First-principles data

| Crystal | Space group | Case | Functional | Remark | Result |
|---|---|---|---|---|---|
| C12H8CoN4 | C2/c | - | r2SCAN+rVV10 | - | ⟨V_Bader⟩(Co) 12.6 Å³; ⟨V_Bader⟩(C) 10.4 Å³; ⟨V_Bader⟩(N) 13.5 Å³; ⟨V_Bader⟩(H) 6.4 Å³ |
| Ac2NpO6 | Pnnm | - | r2SCAN | - | magnetic moment at the Np site 0.99 μB |
| Fe2Ni8B | Immm | - | r2SCAN | - | net spin moment 0.90 μB/atom |
| NbCrTe5 | P21/m | - | PBEsol | - | lattice parameter a 9.796 angstrom; lattice parameter b 3.704 angstrom; c 11.17 angstrom; crystallographic density D_x 7.114 g/cc; ⟨d_NN⟩ 2.735 angstrom; lattice parameter β (conventional cell) 115.6 degrees |
| TlTbSe2 | R-3m | holes | HSE06 | - | max. power factor/τ (T = 300 K) 2.3 ×10¹⁰ W/(m K² s); max. power factor/τ (T = 600 K) 6.5 ×10¹⁰ W/(m K² s); max. power factor/τ (T = 900 K) 12 ×10¹⁰ W/(m K² s) |
| MgHgS2 | P3m1 | Mg vacancy, in the growth that favours it most | r2SCAN with HSE06 band edges | further charges may be stable | formation energy with the Fermi level at midgap 1.90 eV |
| CeGdPd2P2 | P-3m1 | - | HSE06 | - | computed band gap 0.00 eV |
| Cs4OBr2 | I4/mmm | - | r2SCAN+rVV10 | - | energy above hull (E_hull) 54 meV per atom; E_coh 2.93 eV atom⁻¹; crystallographic density D_x 4.04 g/cc |